Simulation summary

With HSE06, we obtain for Mg3GaO (magnesium gallium oxide) (Pm-3m) a lowest optical phonon at the zone centre (negative if imaginary) of 165.3 cm⁻¹.
With r2SCAN+U, we obtain for BaO6SrWY (P-1) an electrons per atom (filled shells, O 2p) of 5.0 and a band centre from the valence band top (filled shells, O 2p) of -4.03 eV.
With r2SCAN, we obtain for the neutral tantalum vacancy in Mg3Ta2O8 (magnesium tantalum oxide) (Cmce) (Ta-rich) a formation energy of 14.5 eV.
Calculations on interstitial hydrogen in MoO7TeZn2 (P21) with r2SCAN with HSE06 band edges yield a unpaired electrons (charge +1) of 0.00, a unpaired electrons (charge 0) of 1 and a unpaired electrons (charge -1) of 0.00.
Calculations on Pd4Au5Zn intermetallic (P4/mmm) with r2SCAN yield a permittivity at 633 nm (ε1) of -9.9 and a permittivity at 633 nm (ε2) of 15.
With r2SCAN, we obtain for NaYRuH6 (F-43m) (at 300 K) an isochoric heat capacity of 2.11 MJ/(m³ K).
With r2SCAN+rVV10, we obtain for Y4NiTe3 (yttrium nickel telluride) (Cmmm) a states at Fermi level with spin-orbit coupling of 0.47 per eV per atom.
Calculations on GeLa2N (Cmcm) with r2SCAN yield a shear modulus of 46.0 GPa, a Young's modulus of 115 GPa, a Poisson ratio of 0.25, a density of 6.62 g/cm³, a hydrostatic bulk modulus of 73.5 GPa and a universal anisotropy index of 0.33.
Calculations on Pt2Bi5 (C2/c) with r2SCAN yield a formation energy of -0.2 eV per atom.
Calculations on B4CuLi2O10Pb2 (C2/c) with r2SCAN+U yield a formation energy of -2.2 eV per atom.
Calculations on Tb2RuGe2 (terbium ruthenium germanide) (C2/m) with r2SCAN yield a mean interband ε2 from 800 to 2500 nm of 27.
Calculations on LaAgGa intermetallic (Imm2) with r2SCAN yield an absorption of a small sphere in water (400 to 700 nm) of 19 μm²/μm³ and an absorption of a small sphere in water (700 to 1350 nm) of 4.7 μm²/μm³.